MnTl12 (space group Im-3, no. 204)
functional: SevenNet-l3i5 (machine-learned potential)
elastic stiffness constant C11: 17.49 GPa
elastic stiffness constant C12: 16.92 GPa
elastic stiffness constant C44: -0.19 GPa

CdTiN2 (space group P3m1, no. 156)
functional: DFT (PBEsol)
remark: doubtful: the cell is unstable against strain in DFT
elastic stiffness constant C11: 161.3 GPa
elastic stiffness constant C12: 272.8 GPa
elastic stiffness constant C13: 110.3 GPa
elastic stiffness constant C33: 391.9 GPa
elastic stiffness constant C44: 23.34 GPa

Li2VF6 (space group P-31m)
functional: SevenNet-0 (machine-learned potential)
elastic stiffness constant C11: 39.62 GPa
elastic stiffness constant C12: 80.48 GPa
elastic stiffness constant C13: 36.77 GPa
elastic stiffness constant C33: 98.43 GPa
elastic stiffness constant C44: -66.04 GPa

Cs3GaF6 (space group R-3)
functional: DFT (PBEsol)
elastic stiffness constant C11: 43.64 GPa
elastic stiffness constant C12: 31.31 GPa
elastic stiffness constant C13: 25.58 GPa
elastic stiffness constant C33: 46.06 GPa
elastic stiffness constant C44: 7.36 GPa